We ran r2SCAN+rVV10 on CeSe2I2 in C2/m, #12 and found that its electrons per atom (filled shells, Ce 5d) is 2.2, its electrons per atom (filled shells, Ce 4f) is 1.1, its band centre from the valence band top (filled shells, Ce 4f) is -0.71 eV, its electrons per atom (filled shells, Se 4p) is 4.1, its band centre from the valence band top (filled shells, Se 4p) is -2.31 eV and its electrons per atom (filled shells, I 5p) is 5.2.